{"formula": "MgZn2-type Mg2Yb", "xc": "r2SCAN meta-GGA", "reflectance at 450 nm [%]": 65, "reflectance at 550 nm [%]": 72, "reflectance at 633 nm [%]": 84, "reflectance at 650 nm [%]": 85}
{"formula": "cubic Rh3V", "sg": "No. 221", "case": "evaluated at temperature T = 600 K", "xc": "r2SCAN meta-GGA", "phonon frequency below which 50% of the heat is carried [1/cm]": 135, "phonon frequency below which 90% of the heat is carried [1/cm]": 197}
{"formula": "tetragonal MnZn2K3F9", "sg": "No. 123", "xc": "r²SCAN+U shifted to the HSE06 gap", "direct optical absorption onset E_onset at 1 μm⁻¹ [eV]": 6.24, "theoretical absorption onset relative to the band gap [eV]": 1.94, "direct optical absorption onset E_onset at 10 μm⁻¹ [eV]": 7.90, "absorption coefficient at 589 nm from direct transitions [per μm]": 0.00, "ideal solar cell efficiency for a 0.5 μm thick absorber with direct absorption only [%]": 0.0}
{"formula": "Ba4ScU3O12", "sg": "C2/m", "xc": "r²SCAN+U", "electron DOS effective mass [m₀]": 2.4, "conduction band effective density of states N_c at room temperature [cm^-3]": 9.5e+19, "CB1–CB2 separation within the CBM spin channel [eV]": 0.03, "energy separation to the opposite-spin conduction band minimum [eV]": 0.20, "m_h* [m₀]": 14, "effective hole mass for density of states calculations [m₀]": 5.4}
{"formula": "V3Sn on a CdZnTe2(110) substrate", "xc": "r²SCAN with HSE06 band edges", "remark": "this method failed its lab check", "E_c − E_F at the interface [eV]": 0.63, "E_F − E_v at the interface [eV]": 0.85}
{"formula": "tetragonal ZrNbGe2As2", "sg": "No. 99", "xc": "HSE06 hybrid DFT", "theoretical bandgap [eV]": 0.0}
{"formula": "tetragonal Zn4Pt15Pd", "sg": "No. 123", "xc": "r2SCAN meta-GGA", "V/N [Å³/atom]": 15}
{"formula": "KAuTe", "sg": "Pmma", "xc": "r²SCAN+rVV10", "energy above the convex hull [meV atom⁻¹]": 13, "atomization energy per atom [eV per atom]": 3.13, "D_calc [g/cm3]": 6.13, "formation energy with SOC [eV per atom]": -0.702}
{"formula": "rhombohedral TaCaN2", "sg": "No. 166", "xc": "DFT (PBEsol)", "K_0 [GPa]": 214}
{"formula": "tetragonal Pt9Mg2Sb", "sg": "No. 123", "xc": "r2SCAN meta-GGA", "DOS at E_F [per eV per atom]": 0.64}
{"formula": "amorphous La24.3Al19.1O39.6N17", "xc": "r²SCAN+rVV10", "remark": "a learned potential made the glass", "material density [g/cm3]": 5.27}
{"formula": "Ba4AsPO", "sg": "Cmcm", "xc": "r²SCAN+rVV10", "energy above the convex hull [meV atom⁻¹]": 8, "atomization energy per atom [eV per atom]": 4.38, "D_calc [g/cm3]": 4.99}
{"formula": "triclinic C17H12Cl2FeO", "sg": "No. 2", "xc": "r²SCAN+rVV10", "electric field gradient V_zz at Fe [×10²¹ V/m²]": 11.0, "iron electric field gradient (EFG) asymmetry parameter": 0.25, "electric field gradient V_zz at O [×10²¹ V/m²]": -17.8, "oxygen electric field gradient (EFG) asymmetry parameter": 0.17, "magnitude of e²qQ/h at the O site [MHz]": 11.0, "position of the highest-frequency peak in the oxygen NQR spectrum [MHz]": 3.28}
{"formula": "tetragonal PtSr2H4", "sg": "No. 139", "case": "+2% equibiaxial strain in (001)", "xc": "optB88-vdW", "lowest zone-center optical phonon frequency (negative if imaginary) [1/cm]": 79.94}
{"formula": "YNiPdSn", "sg": "F-43m", "xc": "r2SCAN meta-GGA", "enthalpy of formation [eV per atom]": -0.6}
{"formula": "monoclinic Cu4Ag3Rh", "sg": "No. 10", "case": "(001) biaxial strain, ε_∥ = +2.4%, ε_⊥ = 0", "xc": "HSE06 hybrid DFT", "DOS near E_F (about ±0.2 eV) [states/eV per atom]": 0.370}
{"formula": "orthorhombic ordered SrHf0.5Zr0.5F6", "sg": "No. 21", "case": "lattice parameters set to Ba2HfZrF12 values", "xc": "r2SCAN meta-GGA", "remark": "doubtful", "hole effective mass (harmonic mean over directions) [m₀]": 3.107}
{"formula": "monoclinic ordered Ga0.6Al0.4As0.6Sb0.4", "sg": "No. 5", "case": "selenium substitutional on arsenic (SeAs) (next to 4 Al), 1 of 9 replaced", "xc": "DFT-LDA", "remark": "doubtful: it includes the strain energy of another functional's geometry", "substitution energy E_sub [eV]": 0.2}
{"formula": "alpha-cristobalite GeO2", "sg": "P41212", "case": "+2.25% uniaxial strain along [100], other dimensions held", "xc": "r²SCAN-L", "ΔE vs. the undeformed cell [meV atom⁻¹]": 0.052, "σ (uniaxial, tension positive) [GPa]": 0.981}
{"formula": "triclinic C18H10F12I2N2", "sg": "No. 2", "xc": "r²SCAN+rVV10", "energy above the convex hull [meV atom⁻¹]": 317, "atomization energy per atom [eV per atom]": 4.79, "D_calc [g/cm3]": 2.40, "formation energy with SOC [eV per atom]": -0.579}
{"formula": "orthorhombic ordered Ge0.6875Si0.3125O2", "sg": "No. 65", "xc": "HSE06 hybrid DFT", "theoretical bandgap [eV]": 3.8}
{"formula": "Sc12Co6Ga", "sg": "Im-3", "xc": "r2SCAN meta-GGA", "largest site-resolved magnetic moment [μ_B]": 0.81, "magnetization [T]": 0.03, "absolute DOS spin polarization at E_F [%]": 36, "magnetic energy difference ΔE = E_other − E_FM (lowest-energy other order) [meV per magnetic atom]": 13}
{"formula": "FeSb2Se4", "sg": "C2/m", "xc": "r²SCAN+rVV10", "maximum spin moment within an atomic sphere [μ_B]": 3.37}
{"formula": "tetragonal BaTe3(101) covered by monoclinic Y2SiO5(11-1)", "xc": "r²SCAN+rVV10", "W_sep [J/m^2]": 1.02, "shortest nearest-neighbour distance across the interface [Å]": 2.45, "interface dipole potential [eV]": -0.70}